compound; space group; theory; result
Ti(SeO3)2; P21/c; r2SCAN; unit cell volume (18 atoms) 289.3 Å³
hexagonal B2Ti; -; r2SCAN+D3; "unit cell volume (3 atoms) 25.17 Å³; volume per atom 8.390 Å³"
cubic BaO3Pb; -; r2SCAN; unit cell volume (5 atoms) 79.41 Å³
C2InMgSc; P-4m2; PBEsol; "unit cell volume (Z = 1) 79.40 Å³; volume per atom 15.88 Å³"
Al2AuCu5; I4/mmm; r2SCAN; "unit cell volume (Z = 2) 207.2 Å³; volume per atom 12.95 Å³"
Au6Cu5V; Immm; r2SCAN; "unit cell volume 356.9 Å³; number of atoms in the cell 24"
GeNi2Zr; P63/mmc; r2SCAN; unit cell volume (Z = 2) 113.9 Å³
B2CNi2Y; I4/mmm; r2SCAN+D3; "unit cell volume 127.3 Å³; number of formula units Z 2"
Co2Sc3Zr2; C2/m; r2SCAN; "unit cell volume 273.0 Å³; number of atoms in the cell 14"
Bi2FeHo6; P-62m; r2SCAN+rVV10; "unit cell volume 243.3 Å³; number of formula units Z 1; volume per atom 27.03 Å³"
GaIn3Se3Te; P3m1; PET-MAD-S 1.6+D3(BJ) (machine-learned potential); unit cell volume (8 atoms) 235.4 Å³
KO6W2; P4/mmm; PBEsol; "unit cell volume 114.8 Å³; number of formula units Z 1; volume per atom 12.75 Å³"